Ba₈Bi₄O₃ (#139) | r2SCAN+rVV10 | bulk modulus: 34 GPa